Computed values

When Sc3InSe (P21/m) is calculated with DFT-r2SCAN, the indium electric field gradient (V_zz) is -9.44 ×10²¹ V/m², the η of the EFG at In is 0.54, the magnitude of e²qQ/h at the In site is 176 MHz, the highest zero-field quadrupole resonance frequency of the In nuclei is 28.7 MHz, the selenium electric field gradient (V_zz) is 2.30 ×10²¹ V/m² and the η of the EFG at Se is 0.71. We ran DFT-HSE06 on stannite CZSiS and found that its computed maximum gap around the Fermi energy is 2.537 eV and its computed HOMO-LUMO gap is 2.537 eV. Measurements on Cu2ZnSiS4 (orthorhombic, wurtzite-derived, Pmn21) find a band gap of 3.04 eV. We ran SCAN on 9R-barium ruthenium trioxide (R-3m) and found that its spin moment of ruthenium is 0.86 μ_B. When cubic V (100)/cubic NaBr (100) is calculated with r²SCAN+rVV10 with HSE06 band edges (remark: this method failed a lab check: a barrier's change between two metals on one substrate), the n-type Schottky barrier is 0.655 eV and the p-type Schottky barrier is 4.68 eV. We ran DFT-PBEsol on Ra3Se4Sr (Cmmm) (remark: doubtful) and found that its electron effective mass is 0.42 mₑ. When Mn2Ir (Cmcm) is calculated with DFT-r2SCAN, the magnetic moment is 0.00 μ_B/atom. We ran DFT-r2SCAN on KPd2F5 (Pnma) (at 300 K) and found that its κ_lat (a axis) is 0.63 W/(m K), its κ_L along b is 1.2 W/(m K) and its κ_ph ∥ c is 1.2 W/(m K). When C2IPu2 (C2/c) is calculated with DFT-r2SCAN, the carbon electric field gradient (V_zz) is -3.45 ×10²¹ V/m², the η of the EFG at C is 0.34, the iodine electric field gradient (V_zz) is 13.2 ×10²¹ V/m², the η of the EFG at I is 0.62, the magnitude of e²qQ/h at the I site is 219 MHz and the highest zero-field quadrupole resonance frequency of the I nuclei is 61.8 MHz. When K2PtICl3 (Amm2) is calculated with DFT-HSE06, the computed energy band gap is 2.33 eV. We ran r²SCAN+rVV10 on C8H24Cl4N2Pb (Cmc2_1) and found that its N-projected ⟨ω_ph⟩ is 709 1/cm, its H-projected ⟨ω_ph⟩ is 1691 1/cm, its Pb-projected ⟨ω_ph⟩ is 66 1/cm, its C-projected ⟨ω_ph⟩ is 773 1/cm and its Cl-projected ⟨ω_ph⟩ is 122 1/cm. We ran DFT-r2SCAN on Li2BeSiO4 (C2221) (at 300 K) and found that its lattice thermal conductivity is 15 W/(m K), its lattice thermal conductivity without isotope scattering is 16 W/(m K), its phonon thermal conductivity κ_ph in grains of size 100 nm is 8.5 W/(m K), its lattice contribution to the thermal diffusivity is 5.5 mm²/s, its isochoric heat capacity Cv is 2.83 MJ/(m³ K) and its anharmonic phonon line width in % of frequency (heat-capacity-weighted average) is 1.8. We ran r²SCAN+rVV10 on tetragonal BaSrTi2O6 (100) [perovskite (110)] with a cubic MgAg (110) overlayer (remark: this method failed a lab check: work of separation) and found that its work of separation is 1.36 J/m².